Q: What does DFT-r2SCAN give for ZrCoZn5 (P4/mmm)?
A: The formation energy per atom is -0.1 eV/atom.

Task: estimate the DFT-r2SCAN result for LiCa6Ni3O12 (P1).
Answer: formation energy per atom -2.3 eV/atom